Crystal; Symmetry; Functional; Unit cell volume [Å³]; Number of formula units Z
monoclinic CdAlGeN3; P21, No. 4; HSEsol; 142.1; 2